Task: estimate the r²SCAN+U result for W9PoO30 [P1].
Answer: volume of the unit cell (80 atoms) 1054 Å³ and volume per atom 13.18 Å³

Task: estimate the PET-MAD-S 1.6 (machine-learned potential) result for RbSc2Cl7 [Cmmm].
Answer: unit cell volume (20 atoms) 530.3 Å³

Task: estimate the rev-vdW-DF2 result for Ga4TeSe3 [Pm].
Answer: cell volume V 211.1 Å³ and number of atoms in the cell 8

Q: What does LDA give for Cs2BiF6 [P-3m1]?
A: The volume of the conventional unit cell (9 atoms) is 166.0 Å³.

Q: What does HSE06 give for Co4Al2InGe [Pmmm] (remark: doubtful)?
A: The conventional cell volume is 101.2 Å³ and the number of formula units Z is 1.

Task: estimate the SevenNet-l3i5 (machine-learned potential) result for rock-salt CaO [Fm-3m].
Answer: unit cell volume 113.5 Å³, number of formula units Z 4 and volume per atom 14.19 Å³

Task: estimate the PBEsol result for Hf3RuC2N2 [R-3m].
Answer: cell volume V (hexagonal axes, 24 atoms) 266.9 Å³

Q: What does r²SCAN give for α-GaGeTe?
A: The volume of the conventional unit cell (hexagonal axes, Z = 6) is 516.8 Å³.

Task: estimate the PBE result for LiGdF4 [I41/a].
Answer: unit-cell volume (Z = 4) 308.4 Å³

Task: estimate the HSE06 result for LiAg2TaSe4 [I-4].
Answer: volume of the unit cell 422.2 Å³ and number of formula units Z 2

Q: What does revTPSS give for Nd3Zn4Si4 [Immm]?
A: The unit cell volume is 416.9 Å³ and the number of atoms in the cell is 22.

Task: estimate the SevenNet-l3i5 (machine-learned potential) result for InGa6P2Sb5 [R3m].
Answer: unit cell volume (hexagonal axes, 42 atoms) 1155 Å³

Task: estimate the r²SCAN result for Ca3NbAu4 [P4/mmm].
Answer: volume of the unit cell 174.0 Å³ and number of atoms in the cell 8

Q: What does PET-OMat-S (machine-learned potential) give for Cu5AgSn2Sb2 [Pm]?
A: The unit cell volume is 181.7 Å³ and the number of atoms in the cell is 10.

Task: estimate the r²SCAN result for BaCuNbS4 [I-4].
Answer: unit cell volume 342.9 Å³ and number of atoms in the cell 14

Q: What does r²SCAN give for Mn2VReO6 [P21/c]?
A: The unit cell volume is 207.0 Å³ and the number of formula units Z is 2.

Task: estimate the r²SCAN+rVV10 result for CaSi2O5 [Pnma].
Answer: conventional cell volume (32 atoms) 402.2 Å³

Task: estimate the HSE06 result for MnFe2Ge3 [Cmmm] (remark: doubtful).
Answer: volume of the unit cell (12 atoms) 194.5 Å³

Q: What does PET-MAD-S 1.6+D3(BJ) (machine-learned potential) give for InGaPAs [P3m1]?
A: The volume of the unit cell is 95.61 Å³ and the number of atoms in the cell is 4.

Task: estimate the r²SCAN+rVV10 result for GeSb3 [R-3m].
Answer: volume of the unit cell (hexagonal axes, 24 atoms) 680.4 Å³

Q: What does r²SCAN+D3(BJ) give for Li2CdTiO4 [I-4]?
A: The unit cell volume is 191.5 Å³, the number of atoms in the cell is 16 and the volume per atom is 11.97 Å³.

Q: What does TM give for AlB2-type VB2?
A: The unit cell volume is 23.14 Å³, the number of atoms in the cell is 3 and the volume per atom is 7.714 Å³.

Q: What does SevenNet-0 (machine-learned potential) give for PbSn3O8 [Cmmm]?
A: The conventional cell volume (Z = 2) is 314.2 Å³.

Q: What does r²SCAN give for BaNiS2 [P4/nmm]?
A: The unit cell volume is 179.1 Å³, the number of atoms in the cell is 8 and the volume per atom is 22.39 Å³.

Task: estimate the PBEsol result for Ga2Al4As3Sb3 [Pm].
Answer: unit-cell volume (12 atoms) 309.5 Å³ and volume per atom 25.79 Å³

Q: What does r²SCAN give for BaCe2EuO6 [Pmc21]?
A: The unit cell volume (Z = 2) is 327.6 Å³.

Q: What does r²SCAN give for ZnSc2S4 [Fd-3m]?
A: The volume of the unit cell (Z = 8) is 1155 Å³ and the volume per atom is 20.62 Å³.

Task: estimate the r²SCAN+D4 result for RhTeI [P3m1].
Answer: volume of the unit cell 337.7 Å³ and number of formula units Z 4

Task: estimate the MACE-MPA-0 (machine-learned potential) result for Ge2STe [Pm].
Answer: unit-cell volume 100.8 Å³ and number of atoms in the cell 4

Task: estimate the PBE+D3 result for GdSi [Pnma].
Answer: volume of the conventional unit cell (8 atoms) 171.8 Å³

Task: estimate the r²SCAN+rVV10 result for BaThBi2 [Fm-3m].
Answer: cell volume (16 atoms) 543.0 Å³ and volume per atom 33.94 Å³

Task: estimate the rVV10 result for Mo2MnS2Se4 [P3m1] (remark: not the ground state).
Answer: volume of the conventional unit cell 182.9 Å³ and number of atoms in the cell 9